Computed values

PBE gives NiIrMn₆N₂ in Fm3̄m (remark: another spin order may be lower) a total spin moment of 17.57 μB per formula unit.